First-principles data

| Crystal | Symmetry | Functional | Result |
|---|---|---|---|
| gallium(II) telluride (GaTe) | C2/m | r²SCAN+rVV10 | layer thickness between outermost nuclei 5.39 Å; layer spacing in the crystal 7.57 Å; shortest contact between layers 4.00 Å |
| C8H6CdCl2N4 | Cmcm | r²SCAN+rVV10 | layer thickness between outermost nuclei 4.84 Å; layer spacing in the crystal 5.78 Å; shortest contact between layers 2.17 Å |
| WTa2Te6 | C2/m | r²SCAN+rVV10 | layer thickness between outermost nuclei 4.03 Å; layer spacing in the crystal 6.89 Å; shortest contact between layers 3.77 Å |
| Ce2SeCl2F2 | R-3m | r²SCAN+rVV10 | layer thickness between outermost nuclei 7.60 Å; layer strain when freed 0.0 %; layer spacing in the crystal 10.36 Å; shortest contact between layers 3.67 Å |